In1 Ni1 Zn2 (space group #194) by DFT (r2SCAN) => electronic density of states near the Fermi level (within about 0.2 eV) 0.277 states/eV per atom
As1 Fe2 Mn4 Pb1 (space group #115) by DFT (r2SCAN) => electronic density of states near the Fermi level (within about 0.2 eV) 0.688 states/eV per atom, DOS spin polarization near EF -12.34 %, maximum local spin moment 3.268 μ_B
Mo1 Pd8 (space group #139) by DFT (r2SCAN) => electronic density of states near the Fermi level (within about 0.2 eV) 0.819 states/eV per atom
sudovikovite (PtSe2), +0.5% [11-20] uniaxial strain by rev-vdW-DF2 => electronic density of states near the Fermi level (within about 0.2 eV) 0.281 states/eV per atom, mean Fermi velocity ⟨vF⟩ 4.262 10⁵ m/s, total energy per atom referenced to zero strain 0.190 meV atom⁻¹, stress along the uniaxial loading direction (positive for tension) 0.606 GPa
MoSbBi (space group I4/mmm) by r2SCAN-L => electronic density of states near the Fermi level (within about 0.2 eV) 0.554 states/eV per atom
Mo1 Nb2 Pt1 (space group #123), lattice parameters set to Nb2MoCu values by DFT (r2SCAN) => electronic density of states near the Fermi level (within about 0.2 eV) 0.864 states/eV per atom, mean Fermi velocity ⟨vF⟩ 4.037 10⁵ m/s, isotropically averaged Drude plasma energy 5.732 eV, in-plane Drude plasma frequency 5.386 eV, ωp ∥ c 6.367 eV, (ρλ)_avg over directions 7.288 10⁻¹⁶ Ω m²
Sc3Ni2Zn (space group P4/mmm), -2.4% biaxial strain in the (100) plane by DFT (PBEsol) => electronic density of states near the Fermi level (within about 0.2 eV) 0.636 states/eV per atom, total energy per atom referenced to zero strain 8.930 meV atom⁻¹, mean in-plane stress (negative in compression) -3.428 GPa
SnHfMoS6 (space group P3m1), at 6 GPa by HISS => electronic density of states near the Fermi level (within about 0.2 eV) 0.129 states/eV per atom
ordered Ti2Ge0.5Si0.5 (space group #124), (101) face, film thickness 3.9 Å by r2SCAN+SOC => electronic density of states near the Fermi level (within about 0.2 eV) 1.242 states/eV per atom
Ag5 Cd1 Sr1 (space group #119), lattice parameters set to SrAg5In values by SCAN => electronic density of states near the Fermi level (within about 0.2 eV) 0.383 states/eV per atom
Al2 Hf5 (space group #12), P = 6 GPa by DFT (r2SCAN) => electronic density of states near the Fermi level (within about 0.2 eV) 0.840 states/eV per atom
Ga1 Ni3 Te2, 2D form, bilayer, one layer rotated by 180°, Te directly above Ga by HSE06+D3(BJ) => electronic density of states near the Fermi level (within about 0.2 eV) 0.409 states/eV per atom